Compound, Space group, Theory, Unit-cell volume (Z = 1) [Å³]
Cr3MoFe16Rh4, P-43m, MACE-MPA-0 (machine-learned potential), 291.5